Calculated properties

## Mn2SiO4 [I-42m]
DFT (LDA) results
remark: not the ground state
volume of the unit cell: 181.6 Å³
number of atoms in the cell: 14

## CdInGaSnP4 [P222]
r2SCAN+rVV10 results
volume of the unit cell (8 atoms): 191.0 Å³

## Fe2O3 [R-3c]
MACE-MPA-0 (machine-learned potential) results
volume of the unit cell (hexagonal axes): 327.3 Å³
number of formula units Z: 6

## indium monoiodide (InI) [Fm-3m, no. 225]
hybrid DFT (HSE06) results
volume of the unit cell: 347.8 Å³
number of formula units Z: 4

## NbMoW4CN5 [Pm, no. 6]
PET-MAD-S 1.6 (machine-learned potential) results
volume of the unit cell: 123.8 Å³
number of atoms in the cell: 12

## Mg3ZnO4 [P-43m]
DFT (PBE) results
volume of the unit cell: 97.96 Å³
number of formula units Z: 1
volume per atom: 12.25 Å³

## TaRu2In [Fm-3m]
HSE12s results
volume of the unit cell (Z = 4): 249.4 Å³

## Na2ZrO3 [C2/m]
r2SCAN+rVV10 results
volume of the unit cell: 294.2 Å³
number of formula units Z: 4

## Ba2BiTaO6 [R-3]
SevenNet-0 (machine-learned potential) results
volume of the unit cell (hexagonal axes): 487.5 Å³
number of formula units Z: 3

## Sc2BN3 [P-3m1, no. 164]
DFT (PBEsol) results
volume of the unit cell: 55.36 Å³
number of formula units Z: 1

## B2 LiPd
DFT (PBEsol) results
volume of the unit cell: 25.41 Å³
number of atoms in the cell: 2

## Cu5Ge [P2/m, no. 10]
DFT (PBEsol) results
volume of the unit cell (6 atoms): 71.38 Å³

## fluorite-type PtSn2
DFT (LDA) results
volume of the unit cell: 264.6 Å³
number of atoms in the cell: 12

## elemental selenium (Se) [P3_221, no. 154]
PET-OMat-S+D3(BJ) (machine-learned potential) results
remark: doubtful: it relaxed to a cell whose proportions differ from the given one's by over 8%
volume of the unit cell (9 atoms): 247.2 Å³

## Sr3ZnAl4O10 [Pca2_1, no. 29]
DFT (r2SCAN) results
volume of the unit cell (Z = 4): 994.3 Å³

## Sr8Co3Ru [Pm-3m]
DFT (r2SCAN) results
remark: doubtful
volume of the unit cell: 435.2 Å³
number of atoms in the cell: 12